Calculated properties

Lu5Ir3 (#193); DFT-r2SCAN; electronic density of states at the Fermi level N(E_F): 0.45 per eV per atom